1. ZrTiCu (space group P4/nmm): MACE-MPA-0 (machine-learned potential) (remark: without LO-TO splitting) highest-frequency Γ mode without LO–TO splitting 258 1/cm
2. Pd$_3$AuB (space group C2/m): DFT-r2SCAN mean net atomic charge of Pd from Bader analysis -0.07 e, mean net atomic charge of Au from Bader analysis -0.12 e, mean net atomic charge of B from Bader analysis 0.33 e
3. Zr$_4$TaN$_4$ (space group I4/m): r2SCAN+rVV10 compression modulus 249 GPa
4. CaNi$_4$O$_8$ (space group R-3m), +1.5% biaxial strain in the (0001) plane: DFT-r2SCAN lowest zone-centre optic mode frequency (negative when imaginary) 145.6 1/cm
5. Pb$_5$HgSeTe$_5$ (space group P3m1): DFT-HSE06 computed band gap 1.05 eV
6. La$_2$PtPdP$_2$ (space group P-6m2), $\mathrm{Se_{P}}$ defect (next to 3 Pd), 1 in 8: optB86b-vdW density of electronic states g(E) within roughly 0.4 eV on either side of the Fermi level 0.491 states/eV per atom
7. Ge$_3$PbC$_4$ (space group Pm): DFT-r2SCAN lowest zone-centre optic mode frequency (negative when imaginary) 25.91 1/cm
8. Ti$_3$Ge (space group I4/mmm): DFT-HSE06 lowest zone-centre optic mode frequency (negative when imaginary) 176.2 1/cm
9. LiCaTmF6 (space group P42nm): DFT-r2SCAN nearest-neighbour Li–F distance 2.10 Å, nearest-neighbour Tm–F distance 2.13 Å, nearest-neighbour Ca–F distance 2.22 Å
10. MnWO₃ (space group R3̄): r2SCAN+U N$_V$ (300 K) 4e+20 cm^-3, energy offset ΔE to the next same-spin valence band 0.00 eV, depth of the opposite-spin valence-band top below the VBM 0.97 eV
11. CsNaHgS$_2$ (space group I-4m2): WC average electron effective mass 0.19 mₑ
12. Fd-3m C(110) on P-4m2 InGaSb2(100) [zincblende (110)]: r2SCAN+rVV10 shortest interfacial contact distance 2.01 Å
13. Ba$_2$Zn$_3$In$_5$ (space group P-4m2): DFT-r2SCAN 5p-projected electron count per In site in the occupied bands 2.5, centre of gravity of the occupied In 5p states with respect to the Fermi energy -2.63 eV
14. VPdPt (space group Cmcm): DFT-r2SCAN nearest-neighbour V–Pt distance 2.68 Å, nearest-neighbour V–Pd distance 2.72 Å
15. Pd2BiSb (space group Pbcm): DFT-r2SCAN Sb quadrupolar coupling constant C$_Q$ (absolute value) 49.8 MHz, maximum antimony nuclear quadrupole resonance (NQR) frequency 13.8 MHz
16. Ba$_3$NCl$_3$ (space group C2/m): r2SCAN+rVV10 mean net atomic charge of Ba from Bader analysis 1.44 e, mean net atomic charge of N from Bader analysis -1.78 e, mean net atomic charge of Cl from Bader analysis -0.85 e
17. K₃DyF₆ (space group Fm3̄m): DFT-r2SCAN formation energy per atom -3.51 eV/atom
18. CrMo$_2$Se$_2$S$_4$ (space group R3m), at 600 K: r2SCAN+rVV10 cubic force at classical thermal amplitudes (% of harmonic) 17, percentage of the inverse lifetime of heat-carrying phonons due to four-phonon collisions 7, wave-like tunneling share of κ$_L$ in percent 0.00
19. K$_3$Na$_3$MgCl$_8$ (space group R-3m): r2SCAN+rVV10 splitting of the top two valence bands 0.00 eV
20. ordered Ba$_{0.5}$Sr$_{1.5}$Sn (space group Pmc2$_1$): DFT-r2SCAN mean net atomic charge of Ba from Bader analysis 1.15 e, mean net atomic charge of Sr from Bader analysis 1.28 e, mean net atomic charge of Sn from Bader analysis -2.49 e
21. ZrSnSe$_4$, atomically thin sheet, +1% biaxial strain in its plane: DFT (LDA) (remark: doubtful) work function φ 6.23 eV
22. Na$_3$BaSr$_2$Sb$_2$As (space group Amm2): r2SCAN+rVV10 Sr quadrupolar coupling constant C$_Q$ (absolute value) 29.2 MHz, maximum strontium nuclear quadrupole resonance (NQR) frequency 4.86 MHz, EFG V$_{zz}$ (Sb) -3.33 ×10²¹ V/m², electric field gradient asymmetry η at the antimony nucleus 0.93, Sb quadrupolar coupling constant C$_Q$ (absolute value) 43.7 MHz, maximum antimony nuclear quadrupole resonance (NQR) frequency 11.7 MHz
23. ZnCr$_2$Se$_4$ (space group Fd-3m): BEEF-vdW site-resolved spin magnetic moment of Cr 2.93 μ_B; vs expt.: ordered moment 3 μB (for Cr, 4.2 K)
24. FeRhPdCu (space group F-43m): DFT-r2SCAN d ln M/d ln V 0.25, bulk modulus 197 GPa